First-principles data

Compound; Space group; Method; ΔEf [eV per atom]
Ga3AlSb3N; Pmm2; r²SCAN+SOC; -0.14